Calculations on trirutile copper(II) tantalate with DFT-r2SCAN yield a N(E_F) of 0.11 per eV per atom.
With DFT-r2SCAN, we obtain for CdAl2SeTe3 [P1, No. 1] (+1.5% axial strain in the [010] direction) a lowest Γ-point phonon frequency excluding acoustic modes (imaginary reported as negative) of 53.26 cm-1, an average ε_∞ of 6.665 and a n_avg (long-wavelength limit, mean over directions) of 2.582.
Calculations on Ni2Rh2IrPt2 [C2/m, No. 12] with DFT-r2SCAN yield an EFG tensor eigenvalue V_zz for Ni of -2.47 ×10²¹ V/m², an EFG asymmetry (Ni) of 0.37, an absolute value of the nuclear quadrupole coupling constant of nickel of 9.67 MHz, a max. NQR freq. (Ni) of 4.94 MHz and an EFG tensor eigenvalue V_zz for Rh of 0.38 ×10²¹ V/m².
With r2SCAN+rVV10 shifted to the HSE06 gap, we obtain for RbBiCuCl6 [C2, No. 5] a long-wavelength refractive index of 1.82, an electronic contribution to the dielectric constant of 3.32, an optical constant n at 589 nm of 1.88, a static electronic birefringence of 0.098, an optical birefringence at 589 nm of 0.117 and a threshold energy for direct absorption of 1 per micrometer of 2.55 eV.
With r2SCAN+rVV10, we obtain for Nb0.61La0.17Ti0.12Si0.1O2.22 glass (remark: a learned potential made the glass; this method failed its lab check; its conductivities tend to be low) a κ_AF at room temperature of 0.757 W/(m K) and a coefficient of thermal diffusivity at room temperature of 0.346 mm²/s.
Calculations on Mn3Fe3Co2Ni4 [P4mm, No. 99] with DFT-PBEsol yield a B_0 of 230 GPa.
With DFT-r2SCAN, we obtain for V8Zn2C3N3 [P-3m1, No. 164] a Bader partial charge averaged over V sites of 1.41 e, a Bader partial charge averaged over Zn sites of -0.53 e, a Bader partial charge averaged over C sites of -1.69 e and a Bader partial charge averaged over N sites of -1.71 e.
Calculations on Pd2Cu3Au [Cmmm] with DFT-r2SCAN yield a Bader partial charge averaged over Pd sites of -0.24 e, a Bader partial charge averaged over Cu sites of 0.29 e and a Bader partial charge averaged over Au sites of -0.40 e.